Al7P2As3Bi2 (R3m) by r²SCAN → cell volume (hexagonal axes) 1028 Å³, number of atoms in the cell 42
ordered Mg$_{0.25}$Cd$_{0.25}$Zn$_{0.5}$S (P-42m, no. 111) by r2SCAN+D3(BJ) → unit cell volume 170.9 Å³, number of atoms in the cell 8
Ni$_3$P (Cmcm, no. 63) by PBEsol → unit cell volume (16 atoms) 170.4 Å³
Cr$_2$O(PO$_4$) (C2/c, no. 15) by r2SCAN+U → unit cell volume 358.1 Å³, number of formula units Z 4
Tl$_2$BaCr$_2$O$_8$ (R-3m, no. 166) by HSE06 → unit cell volume (hexagonal axes, Z = 3) 662.6 Å³, volume per atom 16.99 Å³
HfTa$_5$N$_6$ (P-6m2, no. 187) by optB86b-vdW → conventional cell volume (Z = 1) 129.2 Å³
CeYSc$_2$O$_6$ (Pmn2$_1$, no. 31) by r²SCAN → conventional cell volume (Z = 2) 253.8 Å³
TiTe$_2$ (P6$_3$mc, no. 186) by r2SCAN+rVV10 → unit cell volume 167.0 Å³, number of atoms in the cell 6
MgZrCo$_2$ (Fm-3m, no. 225) by r²SCAN → cell volume V 229.5 Å³, number of atoms in the cell 16
PbZnS$_2$ (P3m1, no. 156) by LDA → unit cell volume 98.14 Å³, number of formula units Z 1
YSc2InN4 (Cmmm) by revTPSS → cell volume V 202.6 Å³, number of atoms in the cell 16, volume per atom 12.66 Å³
AuRhO$_2$ (P6$_3$/mmc, no. 194) by r²SCAN → cell volume V (Z = 2) 101.6 Å³, volume per atom 12.70 Å³
CuCo(SeO$_3$)$_2$ (P2$_1$/c, no. 14) by r2SCAN+U → unit cell volume 229.4 Å³, number of atoms in the cell 20, volume per atom 11.47 Å³
layered perovskite K$_2$ZnF$_4$ by r2SCAN0 → conventional cell volume 210.6 Å³, number of atoms in the cell 14, volume per atom 15.04 Å³
NaCaTiV$_3$Co$_4$Sb$_6$ (Pm, no. 6) by r²SCAN → cell volume V (16 atoms) 315.0 Å³
orthorhombic CaCl$_2$ (Pnnm, no. 58) by r²SCAN → cell volume (6 atoms) 168.5 Å³
C$_8$H$_{12}$Ag$_2$N$_4$O$_6$S (C2/c, no. 15) by r2SCAN+rVV10 → unit cell volume (Z = 4) 1279 Å³
ordered LiGa$_{0.5}$Al$_{0.5}$Se$_2$ (I-4, no. 82) by HSEsol → unit-cell volume (16 atoms) 365.9 Å³
DyFe4Al8 (I4/mmm) by r²SCAN → volume of the conventional unit cell 379.1 Å³, number of atoms in the cell 26, volume per atom 14.58 Å³
Hf$_2$TiRh$_3$Ni$_2$B (Amm2, no. 38) by MACE-MPA-0 (machine-learned potential) → unit-cell volume (Z = 2) 252.1 Å³
Ge$_2$TeI$_2$ (R-3m, no. 166) by r2SCAN+D4 → volume of the conventional unit cell (hexagonal axes, Z = 3) 482.6 Å³, volume per atom 32.17 Å³
Al$_3$S$_2$ (R-3m, no. 166) by MS2 → unit cell volume (hexagonal axes, Z = 3) 255.0 Å³
Cs$_3$Fe$_4$(PO$_4$)$_4$ (Pm, no. 6) by r²SCAN → volume of the conventional unit cell (27 atoms) 477.1 Å³
ordered Sc$_{0.5}$In$_{0.5}$N (Pna2$_1$, no. 33) by PET-OMAD-S (machine-learned potential) → unit cell volume 236.6 Å³, number of atoms in the cell 16